Simulation summary

formula	space group	system	theory	remark	result	measured
LaRu2GeP	I4mm	(001)-plane biaxial strain: +2%, cell clamped out of plane	SevenNet-0 (machine-learned potential)	-	lowest optical phonon at the zone centre (negative if imaginary) 53.14 cm⁻¹	-
CsSbSiS4	P21/m	-	r²SCAN+rVV10 shifted to the HSE06 gap	-	refractive index at 589 nm (at 3° from c) 2.48; refractive index at 589 nm (along b) 2.59; refractive index at 589 nm (nearly perpendicular to the bc plane) 2.60	-
Pt5GeP	P4/mmm	-	DFT-r2SCAN	-	density 16.73 g/cm³; mean distance to the nearest neighbour 2.519 Å; lattice constant a 3.898 Å; lattice constant c 7.050 Å; mean distance from the Ge site to its 12 nearest neighbours 2.821 Å	-
Mg8Pt2Cu	C2/m	-	DFT-r2SCAN	-	volume 18.5 Å³ per atom	-
Sr3Cu2Fe2O5Se2	I4/mmm	-	DFT-r2SCAN	-	density 5.82 g/cm³; energy above competing phases -10 meV/atom; cohesive energy 4.91 eV/atom	-
rock-salt RbCl	-	-	DFT-r2SCAN	-	formation energy -2.22 eV per atom	formation enthalpy -435.4 kJ/mol (B1, 298.15 K)
InPSe2S2	C2	-	r²SCAN+rVV10 and r²SCAN	-	elastic constant (C44) 20.3 GPa; elastic constant (C55) 16.1 GPa; elastic constant (C66) 23.1 GPa; elastic constant (C15) -3.5 GPa; elastic constant (C25) -1.2 GPa; elastic constant (C35) -2.0 GPa	-
CsMgNpF6	Imma	-	r²SCAN+U	-	net magnetic moment 0.00 μB per atom	-
Sc4Se2S	Cmmm	-	DFT-r2SCAN	-	resistivity times mean free path along worst axis 41.4 ×10⁻¹⁶ Ω m²	-
Sc3Mn2Si3	Cmcm	-	DFT-r2SCAN	-	shear modulus 74.9 GPa; Young's modulus 180 GPa; Poisson ratio 0.20; density 4.04 g/cm³; hydrostatic bulk modulus 98.8 GPa; universal anisotropy index 0.26	-
NbIr3 (100)/WO3 (001) junction	-	-	r²SCAN+rVV10	-	shortest distance across 2.17 Å; interface dipole -0.92 eV	-
CuInZrSe2S	Cmcm	-	DFT-r2SCAN	-	gap slope with pressure -153 meV/GPa; calculated gap slope with log volume 5.94 eV; calculated least direct gap slope with log volume 5.94 eV; hydrostatic bulk modulus 38.8 GPa	-
AgMg2InSe4	I-42m	-	r²SCAN+rVV10	-	formation energy -0.97 eV per atom	-
Cs4GeSb2Cl12	R-3m	-	r²SCAN+rVV10	-	mean Bader charge (Cs) 0.89 e; mean Bader charge (Ge) 1.19 e; mean Bader charge (Sb) 1.66 e; mean Bader charge (Cl) -0.67 e	-
Na2ScPaSe4	P2/m	-	DFT-r2SCAN	-	states at Fermi level with spin-orbit coupling 0.44 per eV per atom	-
ordered Rb0.8Cs0.2I	Immm	-	PET-OMat-S+D3(BJ) (machine-learned potential)	without LO-TO splitting	highest zone-center phonon frequency 87 cm⁻¹	-
YAgS2	P2/m	-	r²SCAN shifted to the HSE06 gap	-	refractive index at long wavelengths 2.45; electronic permittivity 5.99; refractive index at 589 nm 2.61; birefringence at long wavelengths 0.082; birefringence at 589 nm 0.105; Abbe number 11	-
Ti5FeRu4	P4/mmm	-	DFT-r2SCAN	-	formation energy -0.71 eV per atom	-
orthorhombic CsAgCl2	-	hydrogen interstitial defect (H_i), at the chemical potential limit most favorable to the defect	r²SCAN+rVV10 with HSE06 band edges	further charges may be stable	formation energy with Fermi level in mid gap 2.11 eV	-
Al2TiO5	Cmc2_1	-	DFT-r2SCAN	-	electronic permittivity 3.85; ionic permittivity 10.7; refractive index 1.96; birefringence 0.083; reflectance below the gap 0.106; electronic polarisability 9.49 Å³ per formula unit	Al2TiO5 (orthorhombic, Cmcm): refractive index 2.04 (at 589 nm, greatest principal value)
KNaPH	P3m1	uniaxial [11-20] strain of +3%, laterally clamped	AM05	-	mean electron effective mass 0.26 electron masses	-
Zr3GeN	Cmcm	(131) surface plane	DFT-r2SCAN	-	surface energy 1.92 J/m²	-
Ti2Zn	Cmcm	-	DFT-r2SCAN	-	states at the Fermi level per eV per atom of its element (Ti 3d) 0.94; states at the Fermi level per eV per atom of its element (Zn 3d) 0.018	-
MgZr2Au	P4mm	with the lattice vectors of MgZr2Rh	DFT-r2SCAN	-	mean distance to the nearest neighbour 2.865 Å; mean distance from the Au site to its 8 nearest neighbours 2.830 Å	-